Calculated properties

At the r²SCAN level, AgK3 [Fm-3m, cubic] (remark: metallic, and in good metals electrons carry most of the heat) shows a K/μ of 4.20, a longitudinal sound velocity vL of 2.07 km/s, a S-wave velocity VS of 0.88 km/s, a Debye velocity of 1.00 km/s, a θ_Debye of 84 K and a glass limit of κ_lat of 0.17 W/m-K.
At the r2SCAN+U level, MoSrF7 [P2_1, monoclinic] shows a K/μ of 2.13, a longitudinal sound velocity vL of 4.62 km/s, a S-wave velocity VS of 2.48 km/s, a Debye velocity of 2.77 km/s, a θ_Debye of 352 K and a glass limit of κ_lat of 0.97 W/m-K.
According to r²SCAN, diplatinum silicide [P-62m, hexagonal] (remark: metallic, and in good metals electrons carry most of the heat) has a K/μ of 7.15, a longitudinal sound velocity vL of 4.03 km/s, a S-wave velocity VS of 1.39 km/s, a Debye velocity of 1.58 km/s, a θ_Debye of 192 K and a glass limit of κ_lat of 0.63 W/m-K.
According to r²SCAN, GaInBa3Si2 [Imm2, orthorhombic] (remark: metallic, and in good metals electrons carry most of the heat) has a K/μ of 1.60, a longitudinal sound velocity vL of 3.75 km/s, a S-wave velocity VS of 2.19 km/s, a Debye velocity of 2.43 km/s, a θ_Debye of 227 K and a glass limit of κ_lat of 0.45 W/m-K.